With r²SCAN, we obtain for LaRh2B2C in I4/mmm an rms atomic displacement of lanthanum per Cartesian direction at 298 K of 0.077 Å, an rms atomic displacement of rhodium per Cartesian direction at 298 K of 0.066 Å, an rms atomic displacement of boron per Cartesian direction at 298 K of 0.080 Å and an rms atomic displacement of carbon per Cartesian direction at 298 K of 0.078 Å.
With r²SCAN, we obtain for RbY3F10 in Fm-3m, no. 225 an rms atomic displacement of rubidium per Cartesian direction at 298 K of 0.117 Å, an rms atomic displacement of yttrium per Cartesian direction at 298 K of 0.069 Å and an rms atomic displacement of fluorine per Cartesian direction at 298 K of 0.103 Å.
With r2SCAN+rVV10, we obtain for Cs2Ag2ThSe4 in C2/m, no. 12 an rms atomic displacement of cesium per Cartesian direction at 298 K of 0.136 Å, an rms atomic displacement of silver per Cartesian direction at 298 K of 0.141 Å, an rms atomic displacement of thorium per Cartesian direction at 298 K of 0.092 Å and an rms atomic displacement of selenium per Cartesian direction at 298 K of 0.109 Å.
Calculations on Ba2GeO4 in Pnma with r²SCAN yield an rms atomic displacement of barium per Cartesian direction at 298 K of 0.115 Å, an rms atomic displacement of germanium per Cartesian direction at 298 K of 0.087 Å and an rms atomic displacement of oxygen per Cartesian direction at 298 K of 0.116 Å.
Calculations on Ca2BiO2(AsO4) in Cmc2_1, no. 36 with r²SCAN yield an rms atomic displacement of calcium per Cartesian direction at 298 K of 0.096 Å, an rms atomic displacement of bismuth per Cartesian direction at 298 K of 0.083 Å, an rms atomic displacement of arsenic per Cartesian direction at 298 K of 0.081 Å and an rms atomic displacement of oxygen per Cartesian direction at 298 K of 0.105 Å.
With r²SCAN, we obtain for Ti4TaC5 in I4/m an rms atomic displacement of titanium per Cartesian direction at 298 K of 0.051 Å, an rms atomic displacement of tantalum per Cartesian direction at 298 K of 0.046 Å and an rms atomic displacement of carbon per Cartesian direction at 298 K of 0.056 Å.
Calculations on Bi2PdO4 in P4/ncc with r²SCAN yield an rms atomic displacement of bismuth per Cartesian direction at 298 K of 0.094 Å, an rms atomic displacement of palladium per Cartesian direction at 298 K of 0.079 Å and an rms atomic displacement of oxygen per Cartesian direction at 298 K of 0.102 Å.
With r²SCAN, we obtain for rhombohedral B4C in R-3m, no. 166 an rms atomic displacement of boron per Cartesian direction at 298 K of 0.056 Å and an rms atomic displacement of carbon per Cartesian direction at 298 K of 0.056 Å.
Calculations on B1 HfN with r²SCAN yield an rms atomic displacement of hafnium per Cartesian direction at 298 K of 0.055 Å and an rms atomic displacement of nitrogen per Cartesian direction at 298 K of 0.062 Å.
Calculations on BaMgAsF in P4/nmm, no. 129 with r²SCAN yield an rms atomic displacement of barium per Cartesian direction at 298 K of 0.100 Å, an rms atomic displacement of magnesium per Cartesian direction at 298 K of 0.097 Å, an rms atomic displacement of arsenic per Cartesian direction at 298 K of 0.092 Å and an rms atomic displacement of fluorine per Cartesian direction at 298 K of 0.114 Å.
With r2SCAN+rVV10, we obtain for NH4(HF)3F in R3c an rms atomic displacement of nitrogen per Cartesian direction at 298 K of 0.175 Å, an rms atomic displacement of hydrogen per Cartesian direction at 298 K of 0.225 Å and an rms atomic displacement of fluorine per Cartesian direction at 298 K of 0.230 Å.
With r2SCAN+rVV10, we obtain for PdSe2 in P2_1/c, no. 14 an rms atomic displacement of palladium per Cartesian direction at 298 K of 0.114 Å and an rms atomic displacement of selenium per Cartesian direction at 298 K of 0.110 Å.
Calculations on Ba2Cu7(AsO4)6 in P-1 with r²SCAN yield an rms atomic displacement of barium per Cartesian direction at 298 K of 0.092 Å, an rms atomic displacement of copper per Cartesian direction at 298 K of 0.095 Å, an rms atomic displacement of arsenic per Cartesian direction at 298 K of 0.074 Å and an rms atomic displacement of oxygen per Cartesian direction at 298 K of 0.100 Å.
With r²SCAN, we obtain for ordered Cs0.75Li0.25F in C2/m, no. 12 an rms atomic displacement of cesium per Cartesian direction at 298 K of 0.151 Å, an rms atomic displacement of lithium per Cartesian direction at 298 K of 0.145 Å and an rms atomic displacement of fluorine per Cartesian direction at 298 K of 0.167 Å.
With r²SCAN, we obtain for Ag3Ga2AlSe6 in I-4, no. 82 an rms atomic displacement of silver per Cartesian direction at 298 K of 0.181 Å, an rms atomic displacement of gallium per Cartesian direction at 298 K of 0.114 Å, an rms atomic displacement of aluminum per Cartesian direction at 298 K of 0.112 Å and an rms atomic displacement of selenium per Cartesian direction at 298 K of 0.123 Å.
Calculations on Ca3TeO6 in R-3, no. 148 with r²SCAN yield an rms atomic displacement of calcium per Cartesian direction at 298 K of 0.088 Å, an rms atomic displacement of tellurium per Cartesian direction at 298 K of 0.057 Å and an rms atomic displacement of oxygen per Cartesian direction at 298 K of 0.097 Å.
With r²SCAN, we obtain for YCuSb2 in P4/nmm an rms atomic displacement of yttrium per Cartesian direction at 298 K of 0.093 Å, an rms atomic displacement of copper per Cartesian direction at 298 K of 0.142 Å and an rms atomic displacement of antimony per Cartesian direction at 298 K of 0.096 Å.
With r²SCAN, we obtain for Na2MnCr2Se6 in C2/m, no. 12 an rms atomic displacement of sodium per Cartesian direction at 298 K of 0.148 Å, an rms atomic displacement of manganese per Cartesian direction at 298 K of 0.091 Å, an rms atomic displacement of chromium per Cartesian direction at 298 K of 0.092 Å and an rms atomic displacement of selenium per Cartesian direction at 298 K of 0.097 Å.
With r2SCAN+rVV10, we obtain for Sc2Te3 in P21/m an rms atomic displacement of scandium per Cartesian direction at 298 K of 0.102 Å and an rms atomic displacement of tellurium per Cartesian direction at 298 K of 0.099 Å.
Calculations on zinc blende GaN in F-43m, no. 216 with r²SCAN yield an rms atomic displacement of gallium per Cartesian direction at 298 K of 0.058 Å and an rms atomic displacement of nitrogen per Cartesian direction at 298 K of 0.062 Å.
With r²SCAN, we obtain for ZnSnTeO6 in P321 an rms atomic displacement of zinc per Cartesian direction at 298 K of 0.083 Å, an rms atomic displacement of tin per Cartesian direction at 298 K of 0.061 Å, an rms atomic displacement of tellurium per Cartesian direction at 298 K of 0.057 Å and an rms atomic displacement of oxygen per Cartesian direction at 298 K of 0.076 Å.
Calculations on rhombohedral LaAlO3 in R-3c, no. 167 with r²SCAN yield an rms atomic displacement of lanthanum per Cartesian direction at 298 K of 0.063 Å, an rms atomic displacement of aluminum per Cartesian direction at 298 K of 0.055 Å and an rms atomic displacement of oxygen per Cartesian direction at 298 K of 0.076 Å.
Calculations on NaO2 in Pnnm with r²SCAN yield an rms atomic displacement of sodium per Cartesian direction at 298 K of 0.147 Å and an rms atomic displacement of oxygen per Cartesian direction at 298 K of 0.154 Å.
Calculations on 3R-NbSe2 in R3m, no. 160 with r2SCAN+rVV10 yield an rms atomic displacement of niobium per Cartesian direction at 298 K of 0.077 Å and an rms atomic displacement of selenium per Cartesian direction at 298 K of 0.084 Å.
Calculations on KGeON in Pca2_1, no. 29 with r²SCAN yield an rms atomic displacement of potassium per Cartesian direction at 298 K of 0.115 Å, an rms atomic displacement of germanium per Cartesian direction at 298 K of 0.066 Å, an rms atomic displacement of oxygen per Cartesian direction at 298 K of 0.101 Å and an rms atomic displacement of nitrogen per Cartesian direction at 298 K of 0.083 Å.
With r2SCAN+U, we obtain for LiNi2P3O10 in P2_1/m, no. 11 an rms atomic displacement of lithium per Cartesian direction at 298 K of 0.156 Å, an rms atomic displacement of nickel per Cartesian direction at 298 K of 0.071 Å, an rms atomic displacement of phosphorus per Cartesian direction at 298 K of 0.064 Å and an rms atomic displacement of oxygen per Cartesian direction at 298 K of 0.086 Å.
Calculations on anti-Th3P4-type Pr4Bi3 with r2SCAN+rVV10 yield an rms atomic displacement of praseodymium per Cartesian direction at 298 K of 0.102 Å and an rms atomic displacement of bismuth per Cartesian direction at 298 K of 0.098 Å.